First-principles data

Cs3S8TlW2 (space group P-3m1, #164) by r2SCAN+rVV10 → number of electrons in occupied 5p states per Cs atom 6.0, VBM-referenced center of mass of the occupied Cs 5p partial DOS -7.40 eV, number of electrons in occupied 6s states per Tl atom 1.9, VBM-referenced center of mass of the occupied Tl 6s partial DOS -3.82 eV, number of electrons in occupied 6p states per Tl atom 1.0, number of electrons in occupied 5d states per W atom 4.6
HfMgMnS4 (space group Imma, #74) by r2SCAN meta-GGA → number of electrons in occupied 3d states per Mn atom 5.3, VBM-referenced center of mass of the occupied Mn 3d partial DOS -2.89 eV, number of electrons in occupied 5d states per Hf atom 2.5, number of electrons in occupied 3p states per S atom 5.0, VBM-referenced center of mass of the occupied S 3p partial DOS -3.39 eV